compound	space group	theory	remark	result	measured
Ni2Pt6Al	P42/mnm	r2SCAN meta-GGA	-	energy above the ground-state hull 11 meV/atom; E$_{coh}$ per atom 5.61 eV/atom; D(E$_{F}$) 0.64 per eV per atom; bare linear specific-heat coefficient γ$_{b}$ 13.68 mJ/(mol K²); density 17.27 g/cm^3; spin-orbit-corrected formation energy per atom -0.372 eV/atom	-
Ce$_{3}$NiPt$_{2}$InSn$_{2}$	#38	r2SCAN meta-GGA	-	energy above the ground-state hull 0.0 meV/atom; E$_{coh}$ per atom 5.06 eV/atom; D(E$_{F}$) 0.81 per eV per atom; bare linear specific-heat coefficient γ$_{b}$ 17.19 mJ/(mol K²); density 10.01 g/cm^3; spin-orbit-corrected formation energy per atom -0.959 eV/atom	-
Mg-Rh-Ir-Zn compound Mg$_{2}$Rh$_{2}$IrZn$_{5}$	#127	r2SCAN meta-GGA	-	energy above the ground-state hull 84 meV/atom; E$_{coh}$ per atom 3.21 eV/atom; D(E$_{F}$) 0.48 per eV per atom; bare linear specific-heat coefficient γ$_{b}$ 11.2 mJ/(mol K²); density 8.50 g/cm^3; spin-orbit-corrected formation energy per atom -0.331 eV/atom	-
a-C$_{20}$H$_{8}$N$_{8}$Si$_{64}$ (2.580 g/cc)	-	r2SCAN+rVV10	a learned potential made the glass	vibrational entropy S$_{vib}$ at 300 K 1.65 k_B per atom; zero-point energy 95.5 meV/atom	-
Mn-Ni-Ir compound MnNiIr$_{6}$	#123	r2SCAN meta-GGA	-	energy above the ground-state hull 62 meV/atom; E$_{coh}$ per atom 6.41 eV/atom; D(E$_{F}$) 0.87 per eV per atom; bare linear specific-heat coefficient γ$_{b}$ 16.32 mJ/(mol K²); density 19.19 g/cm^3; spin-orbit-corrected formation energy per atom -0.089 eV/atom	-
terbium manganese germanide (TbMn$_{2}$Ge$_{2}$)	#139	r2SCAN meta-GGA	-	energy above the ground-state hull 0.0 meV/atom; D(E$_{F}$) 0.49 per eV per atom; bare linear specific-heat coefficient γ$_{b}$ 5.75 mJ/(mol K²); density 7.59 g/cm^3; net magnetic moment excluding 4f moments 0.00 μB per formula unit	-
rhombohedral Cr2Se3	R-3	r2SCAN meta-GGA	-	heat capacity at constant volume (50 K) 30.0 J/(mol K); heat capacity at constant volume (100 K) 75.0 J/(mol K); heat capacity at constant volume (200 K) 108.0 J/(mol K); heat capacity at constant volume (298 K) 116.5 J/(mol K); heat capacity at constant volume (600 K) 122.5 J/(mol K); heat capacity at constant volume (1000 K) 124.0 J/(mol K)	Cr2Se3 (γ): heat capacity 122.9 J/(mol K) (298.15 K)
Gd2WO6	P2/c	r2SCAN meta-GGA	-	heat capacity at constant volume (50 K) 31.5 J/(mol K); heat capacity at constant volume (100 K) 76.5 J/(mol K); heat capacity at constant volume (200 K) 139.5 J/(mol K); heat capacity at constant volume (298 K) 172.8 J/(mol K); heat capacity at constant volume (600 K) 208.8 J/(mol K); heat capacity at constant volume (1000 K) 218.7 J/(mol K)	-
indium aluminum oxide (In$_{3}$Al$_{5}$O$_{12}$)	#230	r2SCAN meta-GGA	-	heat capacity at constant volume (50 K) 38 J/(mol K); heat capacity at constant volume (100 K) 118 J/(mol K); heat capacity at constant volume (200 K) 262 J/(mol K); heat capacity at constant volume (298 K) 350 J/(mol K); heat capacity at constant volume (600 K) 450 J/(mol K); heat capacity at constant volume (1000 K) 480 J/(mol K)	-
Sc-Ni-Zn compound ScNi$_{4}$Zn	#216	PBEsol+DMFT	-	γ 12.426 mJ/(mol K²)	-
Ca4MgCu	F-43m	r2SCAN meta-GGA	-	energy above the ground-state hull 14 meV/atom; E$_{coh}$ per atom 2.38 eV/atom; D(E$_{F}$) 0.94 per eV per atom; bare linear specific-heat coefficient γ$_{b}$ 13.32 mJ/(mol K²); density 2.13 g/cm^3	-
Ti-Zn-Al compound Ti$_{3}$Zn$_{2}$Al	#65	PBEsol+DMFT	-	γ 20.802 mJ/(mol K²)	-
Ta-Nb-Ni compound Ta$_{3}$Nb$_{4}$Ni$_{6}$	#166	r2SCAN meta-GGA	-	energy above the ground-state hull 2 meV/atom; E$_{coh}$ per atom 6.20 eV/atom; D(E$_{F}$) 1.03 per eV per atom; bare linear specific-heat coefficient γ$_{b}$ 31.5 mJ/(mol K²); density 11.33 g/cm^3; spin-orbit-corrected formation energy per atom -0.244 eV/atom	-
Rb2PuTa2O7	I4/mmm	r2SCAN meta-GGA	-	energy above the ground-state hull 18 meV/atom; E$_{coh}$ per atom 6.28 eV/atom; D(E$_{F}$) 0.34 per eV per atom; bare linear specific-heat coefficient γ$_{b}$ 9.7 mJ/(mol K²); density 8.18 g/cm^3; spin-orbit-corrected formation energy per atom -2.879 eV/atom	-
NaHF$_{2}$ (sodium bifluoride)	#58	r2SCAN meta-GGA	-	heat capacity at constant volume (50 K) 15.6 J/(mol K); heat capacity at constant volume (100 K) 39.2 J/(mol K); heat capacity at constant volume (200 K) 59.2 J/(mol K); heat capacity at constant volume (298 K) 67.6 J/(mol K); heat capacity at constant volume (600 K) 83.6 J/(mol K); heat capacity at constant volume (1000 K) 92.4 J/(mol K)	NaHF2 (R-3m): heat capacity 75 J/(mol K) (298 K)
V$_{4}$SnGeN$_{2}$	#187	r2SCAN meta-GGA	-	energy above the ground-state hull 105 meV/atom; E$_{coh}$ per atom 5.17 eV/atom; D(E$_{F}$) 0.66 per eV per atom; bare linear specific-heat coefficient γ$_{b}$ 12.56 mJ/(mol K²); density 6.85 g/cm^3; spin-orbit-corrected formation energy per atom -0.744 eV/atom	-
sodium silver oxide (NaAgO)	#139	r2SCAN meta-GGA	-	lattice vibrational entropy at 50 K 11.1 J/(mol K); lattice vibrational entropy at 100 K 30.9 J/(mol K); lattice vibrational entropy at 200 K 63.9 J/(mol K); lattice vibrational entropy at 298 K 88.5 J/(mol K); lattice vibrational entropy at 600 K 136.8 J/(mol K); lattice vibrational entropy at 1000 K 174.3 J/(mol K)	-
a-SiO$_{2}$–SrO–ZrO$_{2}$–Al$_{2}$O$_{3}$ (58.8 mol% SiO$_{2}$, 22.7 mol% SrO, 15.5 mol% ZrO$_{2}$, 3.1 mol% Al$_{2}$O$_{3}$)	-	r2SCAN+rVV10	a learned potential made the glass	vibrational entropy S$_{vib}$ at 300 K 2.09 k_B per atom; zero-point energy 88.3 meV/atom	-
calcium tantalum niobium oxide (CaTaNb$_{2}$O$_{8}$)	#8	PBEsol+DMFT	-	γ 23.46 mJ/(mol K²)	-
SrRuF6	P-1	r2SCAN meta-GGA	-	lattice vibrational entropy at 50 K 20.0 J/(mol K); lattice vibrational entropy at 100 K 64.8 J/(mol K); lattice vibrational entropy at 200 K 145.6 J/(mol K); lattice vibrational entropy at 298 K 208.0 J/(mol K); lattice vibrational entropy at 600 K 333.6 J/(mol K); lattice vibrational entropy at 1000 K 432.0 J/(mol K)	-
dysprosium aluminate perovskite (DyAlO3)	-	r2SCAN meta-GGA	-	lattice vibrational entropy at 50 K 4.5 J/(mol K); lattice vibrational entropy at 100 K 18.0 J/(mol K); lattice vibrational entropy at 200 K 50.5 J/(mol K); lattice vibrational entropy at 298 K 82.5 J/(mol K); lattice vibrational entropy at 600 K 155.0 J/(mol K); lattice vibrational entropy at 1000 K 215.0 J/(mol K)	-
indium molybdenum telluride (InMo$_{6}$Te$_{6}$)	#12	r2SCAN+rVV10	-	energy above the ground-state hull 15 meV/atom; E$_{coh}$ per atom 4.38 eV/atom; D(E$_{F}$) 0.39 per eV per atom; bare linear specific-heat coefficient γ$_{b}$ 11.8 mJ/(mol K²); density 6.98 g/cm^3; spin-orbit-corrected formation energy per atom -0.246 eV/atom	-
Mg-Co-Zn compound Mg$_{2}$Co$_{3}$Zn	#166	r2SCAN meta-GGA	-	energy above the ground-state hull 0.0 meV/atom; E$_{coh}$ per atom 3.22 eV/atom; D(E$_{F}$) 0.53 per eV per atom; bare linear specific-heat coefficient γ$_{b}$ 7.44 mJ/(mol K²); density 5.82 g/cm^3	-
Ra2Cr2OSe2F2	I4/mmm	r2SCAN meta-GGA	-	energy above the ground-state hull 67 meV/atom; E$_{coh}$ per atom 4.57 eV/atom; D(E$_{F}$) 0.12 per eV per atom; bare linear specific-heat coefficient γ$_{b}$ 2.43 mJ/(mol K²); density 6.94 g/cm^3; spin-orbit-corrected formation energy per atom -2.401 eV/atom	-